| compound | symmetry | functional | cell volume V [Å³] | number of atoms in the cell |
|---|---|---|---|---|
| Nb2WTaC4 | Pmm2 | r2SCAN-L | 90.74 | 8 |